Computed values

1. La3MoO7 [P212121]: r2SCAN+U and HSE06 (remark: signs depend on the cell's orientation) d14 0.9 pC/N, d25 -2.9 pC/N, d36 3.5 pC/N
2. monoclinic Sn3GeS4 [Pm, No. 6]: r2SCAN+rVV10 and r2SCAN (remark: signs depend on the cell's orientation) d11 11.1 pC/N, d12 -2.3 pC/N, d13 -4.0 pC/N, d15 -2.7 pC/N, d24 -0.5 pC/N, d26 8.3 pC/N